{"formula": "ilmenite-type NiMnO3", "case": "ε_biax = -2% in the (0001) plane", "xc": "HSE06", "lowest ω_opt(Γ) (< 0 if imaginary) [cm^-1]": 199.0}
{"formula": "Pb4SnS4Te", "sg": "R3m", "xc": "PET-OMAD-S (machine-learned potential)", "formation energy from the elements [eV/atom]": -0.49}
{"formula": "trigonal PdAgAsO6", "sg": "P-31c, no. 163", "xc": "HSE06", "computed minimum vertical gap between the valence and conduction bands [eV]": 1.11}
{"formula": "K2Mg3GeP4", "sg": "C222", "xc": "r2SCAN", "lowest ω_opt(Γ) (< 0 if imaginary) [cm^-1]": 59.41, "Tr(κ_L)/3 at 300 K [W m⁻¹ K⁻¹]": 1.836, "average κ_L at 300 K (isotopically pure) [W m⁻¹ K⁻¹]": 1.870}
{"formula": "rhombohedral Sb2S2Se", "sg": "R-3m, no. 166", "case": "-2.25% equibiaxial strain in (0001), other strain components zero", "xc": "HSE06+D3", "remark": "doubtful", "energy relative to the unstrained structure [meV/atom]": 10.51}
{"formula": "amorphous yttrium-oxygen (40 at.% Y and 60 at.% O)", "case": "interstitial Ag (Ag_i), average over sites", "xc": "HSE06", "remark": "this method failed its lab check; a learned potential made the glass", "triple donor level (3+/2+) above E_v [eV]": 1.01, "triple donor level (3+/2+) below E_c [eV]": 4.14, "double donor level (2+/1+) above E_v [eV]": 1.13, "double donor level (2+/1+) below E_c [eV]": 4.03, "donor level (1+/0) above E_v [eV]": 3.95, "donor level (1+/0) below E_c [eV]": 1.21}
{"formula": "ZnP2 (001) [P43212] grown on NaAlF4 (010) [Cmcm]", "xc": "r2SCAN+rVV10", "ideal work of separation [J/m²]": 0.239, "shortest nearest-neighbor distance across the interface [Å]": 2.64, "interface dipole potential step ΔV [eV]": 0.832}
{"formula": "cubic Ag2CaSr", "sg": "Fm-3m, no. 225", "xc": "PBEsol", "elastic-constant Debye temperature T_D [K]": 193.8}
{"formula": "SrTe2F11", "sg": "Ibam", "xc": "r2SCAN", "n(Te 5s) per atom summed over filled states": 1.5, "band center ε_5s − E_VBM of occupied Te states [eV]": -8.42, "n(Te 5p) per atom summed over filled states": 1.3, "band center ε_5p − E_VBM of occupied Te states [eV]": -6.27, "n(F 2p) per atom summed over filled states": 5.6, "band center ε_2p − E_VBM of occupied F states [eV]": -4.05}
{"formula": "tetragonal Sn3In4Ba2Ge", "sg": "P-4m2, no. 115", "xc": "r2SCAN", "CIELAB lightness": 81, "a* value": 0.00, "b* coordinate in CIELAB colour space": -4, "CIELAB chroma C*": 4}
{"formula": "amorphous Co0.62P0.24Y0.08Si0.06 alloy", "xc": "r2SCAN", "remark": "a learned potential made the glass", "volumetric mass density [g/cc]": 7.098, "ΔE_f [eV/atom]": -0.390}
{"formula": "hexagonal ZnAgSc", "sg": "P63/mmc, no. 194", "xc": "r2SCAN", "interband ε_2 at 3 eV": 7.6, "interband ε_2 at 5 eV": 7.4}